Simulation summary

According to r²SCAN+D4, CH4O2N2 (P212121, No. 19) has a formation energy from the elements of -0.6 eV per atom.
At the r²SCAN+rVV10 with HSE06 band edges level, a zinc monovacancy in Zn4TeSe3 (R3m, No. 160) (3a position with (x, y, z) = (0, 0, 0)) (remark: further charges may be stable) shows a (-2/-1) double acceptor level above the valence band of 0.71 eV and a (-2/-1) double acceptor level below the conduction band of 0.81 eV.
According to HSE06, a barium substitutional on cesium in CsErCdTe3 (Cmcm, No. 63) (remark: 4f levels left out) has a (-1/+1) transition level above the valence band of 2.00 eV and a (-1/+1) transition level below the conduction band of 0.19 eV.
At the r2SCAN level, LaCuGa2Al4 (P4/mmm) shows a N(EF) of 0.24 per eV per atom.
According to optPBE-vdW, Cd substituting for Ti in a sheet of TiZrTaSe6 (1 in 4) has an electron work function of 5.3 eV.
According to r2SCAN, Sc2InGa2 (P4/mbm, No. 127) has an average net Bader charge per Sc atom of 1.48 e, an average net Bader charge per In atom of -0.53 e and an average net Bader charge per Ga atom of -1.21 e.
At the r2SCAN level, Hf2ON2 (P1, No. 1) shows an atomic volume of 13 A^3/atom.
According to HSE06, wurtzite BeO (P63mc, No. 186) has a computed Eg (direct) of 9.58 eV. Experiment gives BeO (P63mc) a band gap of 10.6 eV.
At the r²SCAN with HSE06's shift level, amorphous Al52Ti25Si23 oxide (remark: a learned potential made the glass) shows a computed optical gap E_opt from Tauc extrapolation of 4.43 eV and a refractive index at 633 nm of 1.804.
At the r2SCAN level, Na14LiBa14N6 (Fm-3m, No. 225) shows an atomic volume of 41 A^3/atom.
According to r2SCAN, CuMg2(AsO4)2 (P-1, No. 2) has a stiffness matrix element C11 of 175 GPa, a stiffness matrix element C12 of 70.8 GPa, a stiffness matrix element C13 of 61.9 GPa, a stiffness matrix element C22 of 129 GPa, a stiffness matrix element C23 of 48.4 GPa and a stiffness matrix element C33 of 144 GPa.
According to r2SCAN, Bi2O3 (P1, No. 1) has an electron effective mass m* of 0.74 m_0.
According to r²SCAN shifted to the HSE06 gap, CuInHfTe2S (Cmcm) has a refractive index in the long-wavelength limit of 4.06, an ε∞ of 16.5, a refractive index at 589 nm of 4.60, a birefringence Δn at long wavelengths of 0.610, a 589 nm birefringence of 1.198 and an optical absorption edge at 1 μm⁻¹ (direct transitions only) of 0.84 eV.
According to r2SCAN, Y6AgS5 (C2/m, No. 12) has an average net Bader charge per Ag atom of -1.93 e, an average net Bader charge per Y atom of 1.73 e and an average net Bader charge per S atom of -1.69 e.
According to r²SCAN+U, Pb2EuI6 (R-3m, No. 166) has a mean Eu spin moment together with the spin it induces in its surroundings of 6.96 μ_B.
At the r2SCAN level, C14 HfFe2 shows a modulus of the Hf atomic spin moment with SO coupling of 0.58 μ_B, a modulus of the Fe atomic spin moment with SO coupling of 2.49 μ_B and a total spin magnetic moment with spin-orbit coupling of 3.67 μB per formula unit.
At the r²SCAN shifted to the HSE06 gap level, Na2PaS3 (C2/m, No. 12) shows a refractive index in the long-wavelength limit of 2.13, an ε∞ of 4.56, a refractive index at 589 nm of 2.26, a birefringence Δn at long wavelengths of 0.105, a 589 nm birefringence of 0.130 and an optical absorption edge at 1 μm⁻¹ (direct transitions only) of 2.23 eV.
According to HSE06, LiSrIrF6 (P312, No. 149) has a computed energy band gap of 4.8 eV.
At the r²SCAN shifted to the HSE06 gap level, Na2HfSi4O11 (C2/c, No. 15) shows an index of refraction along a at a wavelength of 589 nm of 1.59, a refractive index at 589 nm normal to the ab plane of 1.61 and a b-axis refractive index at 589 nm of 1.61.
According to r²SCAN+rVV10, Cs3NaMgSe2I2 (116) (I-4m2, No. 119) has a γ_surf of 0.3 J m-2.
At the r²SCAN+rVV10 level, InGa2N3 (Cmc21, No. 36) shows a B0 of 178 GPa.
According to HSE06, BaFe2C2 (I4/mmm, No. 139) (-3% equibiaxial strain in (001)) has a frequency of the lowest Γ-point optical mode (negative values denote imaginary frequencies) of 92.96 cm-1.
At the r²SCAN+U level, Ac2MnInO6 (C2/m) shows a local magnetic moment on Mn of 3.35 μ_B.
According to r²SCAN+rVV10, MgRuCoGe (110) (F-43m, No. 216) (slab thickness = 18.8 Å) has a density of electronic states g(E) within roughly 0.2 eV on either side of the Fermi level of 0.588 states/eV per atom.
At the r2SCAN level, V4W4Mo (I4/mmm, No. 139) shows an electric field gradient Vzz at Mo of 1.57 ×10²¹ V/m², an asymmetry parameter of the electric field gradient at Mo of 0.00, an unsigned quadrupole coupling constant (QCC) of Mo of 0.837 MHz and a highest-frequency Mo NQR line of 0.251 MHz.
According to BLYP, YAg2Al3 (P6/mmm, No. 191) has a density of electronic states g(E) within roughly 0.2 eV on either side of the Fermi level of 0.304 states/eV per atom.
At the r²SCAN shifted to the HSE06 gap level, ZrTi2Pd4Sb4 (I-42m, No. 121) shows a computed excess of the optical onset over the energy gap of 0.51 eV, an optical absorption edge at 10 μm⁻¹ (direct transitions only) of 1.69 eV, an α_dir(589 nm) of 53 per μm and an ideal solar conversion efficiency of a 0.5 micron thick PV cell without phonon-assisted absorption of 19.0 %.
According to r2SCAN, VPd5Ag2 (I4/mmm) has a total magnetic moment per atom of 0.0 μB per atom.
According to r2SCAN, Ta4RuRh5 (P-1, No. 2) has a bare plasma frequency ωpl of 3.08 eV, a square root of the mean-square Fermi velocity of 2.75 ×10⁵ m/s, a bulk resistivity × electron mean free path of 16.1 ×10⁻¹⁶ Ω m², a ħω_p,min of 2.68 eV, a max. plasma freq. of 3.54 eV and a ρ0λ along the best axis of 12.2 ×10⁻¹⁶ Ω m².
According to PBEsol, Ba3La4O9 (R32, No. 155) (remark: without LO-TO splitting) has a highest phonon wavenumber at q = 0 (without LO–TO splitting) of 588 cm-1.
At the r2SCAN level, Ni6InPb (P4/mmm) shows a formation energy from the elements of 0.1 eV per atom.
According to DD-RSH-CAM, a molybdenum substitutional on lithium in ferroelectric LiTaO3 (R3c, No. 161) has a no-phonon line energy for electron trapping by the defect in charge state +4 of 3.46 eV, a dFC (electron capture, initial charge state +4) of 1.23 eV, an average phonon energy ⟨ħω⟩ for electron trapping at a defect of charge +4 of 85 meV, a Huang–Rhys factor (lower bound) for electron capture in the +4 charge state of 14.6, a classical CC-diagram barrier to nonradiative electron trapping by a defect of charge +4 of 1.01 eV and a photoluminescence peak energy for radiative recombination of a conduction-band electron with the defect in charge state +4 of 2.23 eV.